Simulation summary

Within HSEsol, Ca15Sb16Sr8Y (Cm) is found to have a total moment μ_tot of 0.00 μB per formula unit. F2H4NiO2 (C2/m) was studied in BEEF-vdW (remark: another spin order may be lower), where its total moment μ_tot equals 2.00 μB per formula unit. TlBi(PO4)2 (I-4m2) was studied in r2SCAN, where its total moment μ_tot equals 0.00 μB per formula unit. CuMn2O4 (I41/amd) was studied in r2SCAN, where its total moment μ_tot equals 0.00 μB per formula unit. Ba2YCu3O7 (Pmmm) was studied in BLYP, where its total moment μ_tot equals 0.00 μB per formula unit. AuMgMn2N (P4/mmm) was studied in r2SCAN, where its total moment μ_tot equals 0.00 μB per formula unit. Within r2SCAN, F9Ir2Pd (P321) is found to have a total moment μ_tot of 3.0 μB per formula unit. KClF4 (I4/mcm) was studied in HSE06, where its total moment μ_tot equals 0.00 μB per formula unit. 2H-BaMnO3 (P63/mmc) was studied in PBEsol (remark: other calculations of this phase find no net moment), where its total moment μ_tot equals 2.99 μB per formula unit. Ce4Li3O4S4 (I-42m) was studied in r2SCAN (remark: the magnetic order is undecided), where its total moment μ_tot equals 0.00 μB per formula unit. Within HSE06, AuBaC4Cs (I4mm) is found to have a total moment μ_tot of 0.00 μB per formula unit. Within r2SCAN, Ni3InGaS2 (R-3m) is found to have a total moment μ_tot of 0.00 μB per formula unit. FKO2Tc (I41/amd) was studied in r2SCAN+rVV10, where its total moment μ_tot equals 0.00 μB per formula unit. Within r2SCAN, Fe3Hf (P3m1) is found to have a total moment μ_tot of 6.39 μB per formula unit. Within WC, Fe5PdPt6 (Cmmm) is found to have a total moment μ_tot of 17.55 μB per formula unit. Ga4O5 (C2/c) was studied in r2SCAN, where its total moment μ_tot equals 0.00 μB per formula unit.